Simulation summary

* trigonal Ba<sub>3</sub>EuNb<sub>2</sub>O<sub>9</sub> in P-3m1: r2SCAN magnetisation 0.36 T, spin polarisation at Fermi level 96 %
* CdS (10-10) [P6<sub>3</sub>mc]/SnO<sub>2</sub> (110) [P4<sub>2</sub>/mnm]: r²SCAN+rVV10 work of separation 1.21 J/m², shortest distance across 2.17 Å, interface dipole -0.99 eV